compound & symmetry & method & result \\
\hline
monoclinic Mn₂OF₃ & C2/m & r2SCAN+U & cell volume (48 atoms) 579.4 Å³; volume per atom 12.07 Å³ \\
cubic Al₄CdZnO₈ & F-43m & AM05 & cell volume 567.5 Å³; number of formula units Z 4 \\